DFT results

| Crystal | Symmetry | Case | Functional | Result |
|---|---|---|---|---|
| Fe$_2$Ti$_3$W(PO$_4$)$_6$ | P1 | - | r2SCAN+U | elastic constant (C11) 183 GPa; elastic constant (C12) 106 GPa; elastic constant (C13) 110 GPa; elastic constant (C22) 193 GPa; elastic constant (C23) 103 GPa; elastic constant (C33) 204 GPa |
| Ca$_3$Pd | Pnma | V$_{\mathrm{Pd}}^{0}$, Pd-rich growth conditions | r²SCAN | unrelaxed formation energy 1.97 eV; change of net moment 0.0 μB |
| CaPtZnSi$_2$ | I$\bar{4}$m2 | - | r²SCAN | unscreened plasma energy of free electrons 5.08 eV; lowest plasmon 15.87 eV; sunlight absorbed by an opaque piece 46 %; daylight through a 10 nm film 35 %; width of hyperbolic range 0.00 eV; mean interband ε2 from 800 to 2500 nm 22 |
| CaZnCo$_2$F$_8$ | Cmmm | - | r2SCAN+U | vibrational free energy (50 K) 47 meV/atom; vibrational free energy (100 K) 45 meV/atom; vibrational free energy (200 K) 33 meV/atom; vibrational free energy (298 K) 11 meV/atom; vibrational free energy (600 K) -96 meV/atom; vibrational free energy (1000 K) -295 meV/atom |